Simulation summary

[DFT-r2SCAN] digenite (Cu₉S₅): E_above_hull = 70 meV atom⁻¹, cohesion energy = 3.73 eV per atom, electronic DOS g(E_F) = 0.33 per eV per atom, bare Sommerfeld coefficient = 10.9 mJ/(mol K²), volumetric mass density = 5.90 g/cm^3 [lab value: Cu9S5 (digenite): density = 5.6 g/cm³]
[PET-OMAD-S (machine-learned potential)] B₄AsP₃ (P4̄3m): coefficient of linear expansion at 300 K averaged over the three principal axes = 3.093 ppm/°C, Grüneisen coefficient at a temperature of 300 K = 0.654, heat capacity at 300 K under constant pressure = 125.76 J/(mol K), entropy at 298.15 K = 96.96 J/(mol K)